r²SCAN gives CuO6Pd2Pt in Cmmm an energy above hull of 28 meV/atom, a cohesive energy of 4.07 eV/atom, a states at Fermi level of 0.13 per eV per atom, an unenhanced Sommerfeld coefficient of 3.1 mJ/(mol K²), a density of 8.55 g/cm³ and a formation energy with spin-orbit coupling of -0.592 eV/atom.
r²SCAN predicts that GeLaRu in I4/mmm has an energy above hull of 0.0 meV/atom, a cohesive energy of 5.46 eV/atom, a states at Fermi level of 0.30 per eV per atom, an unenhanced Sommerfeld coefficient of 2.10 mJ/(mol K²) and a density of 7.71 g/cm³.
r²SCAN gives Zr2CoRu in P4/mmm an energy above hull of 17 meV/atom, a cohesive energy of 6.10 eV/atom, a states at Fermi level of 0.49 per eV per atom, an unenhanced Sommerfeld coefficient of 4.60 mJ/(mol K²) and a density of 8.37 g/cm³.
r²SCAN predicts that Au2InPd in P4/mmm has an energy above hull of 2 meV/atom, a cohesive energy of 3.65 eV/atom, a states at Fermi level of 0.43 per eV per atom, an unenhanced Sommerfeld coefficient of 4.08 mJ/(mol K²), a density of 14.63 g/cm³ and a formation energy with spin-orbit coupling of -0.314 eV/atom.